Simulation summary

At the DFT-r2SCAN level, LaMgIr (space group P-62m) shows a states at the Fermi level per eV per atom of its element (La 5d) of 0.77, a states at the Fermi level per eV per atom of its element (La 4f) of 0.070 and a states at the Fermi level per eV per atom of its element (Ir 5d) of 0.26. At the DFT-r2SCAN level, antisite Si on the N sublattice in β-Si3N4 (space group P63/m) shows a metastable transition level above valence band (+1/0) of 2.96 eV and a metastable transition level above valence band (0/-1) of 2.18 eV. According to DFT-PBEsol, LaPd2Si (space group R-3m) (cell parameters taken from LaPd2Ga) has a density of states within about 0.2 eV of the Fermi level of 0.597 states/eV per atom and a mean Fermi velocity of 5.065 10⁵ m/s. At the DFT-r2SCAN level, ZrTa (space group P4/nmm) shows a unscreened plasma energy of free electrons of 5.57 eV, a least unscreened plasma energy over polarisations of 4.37 eV, a lowest plasmon of 18.97 eV, a plasmonic quality −ε1/ε2 at 633 nm of 0.67, a sunlight absorbed by an opaque piece of 34 % and a daylight through a 10 nm film of 32 %. At the DFT-r2SCAN level, BaSrSi (space group Pnma) shows an energy above hull of 0.0 meV/atom, a cohesive energy of 3.31 eV/atom and a density of 3.87 g/cm³. At the DFT-PBEsol level, Sc2O2Se (space group P-3m1) shows an elastic constant C13 of 89.06 GPa, an elastic constant C33 of 237.7 GPa, an elastic constant C44 of 89.34 GPa, a Poisson's ratio (Hill average) of 0.271, a longitudinal speed of sound in a polycrystal of 7.061 km/s and a transverse speed of sound in a polycrystal of 3.960 km/s. At the DFT-r2SCAN level, Sc6Ga2C (space group Fm-3m) shows a site moments (Sc) of 0.09 μB and a site moments (C) of -0.05 μB. At the DFT-PBEsol level, In3Al2Sb5 (space group C2/m) shows a volume of 25.7 Å³ per atom.